| Compound | Symmetry | Functional | Result |
|---|---|---|---|
| Bi2Sc3Te | C2/m | DFT (r2SCAN) | elongation of the equilibrium crystal shape 1; flatness of the Wulff construction 1; weighted surface energy γ̄ (Wulff shape) 0.436 J/m^2; E_form (5 nm NP) -0.893 eV/atom; sphericity of the Wulff shape 0.81 |
| Bi4Hf | P4/mcc | r2SCAN+rVV10 | wavelength of the dip in reflectivity 510 nm; reflectivity at the dip 56 % |